Calculated properties

Task: estimate the r²SCAN result for PbYbCuSe3 (lead ytterbium copper selenide) (#63).
Answer: net moment 0.00 μB per atom

Task: estimate the r²SCAN result for the Sr-Ni-Al compound SrNi2Al (#194).
Answer: unscreened plasma energy of free electrons 4.87 eV, least unscreened plasma energy over polarisations 2.17 eV, lowest plasmon 5.71 eV, plasmonic quality −ε1/ε2 at 633 nm 0.22, sunlight absorbed by an opaque piece 41 % and daylight through a 10 nm film 35 %

Task: estimate the r²SCAN result for V2O2CN2 (#164).
Answer: Curie temperature 161 K, mean field temperature 219 K, Curie Weiss temperature 219 K, magnon bandwidth 77 meV, spin wave stiffness 102 meV Å² and exchange stiffness 2.3 pJ/m

Task: estimate the r2SCAN with HSE06 band edges result for V_Hf in HfZr3O8 (hafnium zirconium oxide) (#1) (remark: further charges may be stable).
Answer: unpaired electrons (charge +2) 0.00, unpaired electrons (charge +1) 1, unpaired electrons (charge 0) 0.00, unpaired electrons (charge -1) 1, unpaired electrons (charge -2) 0.00 and unpaired electrons (charge -4) 0.00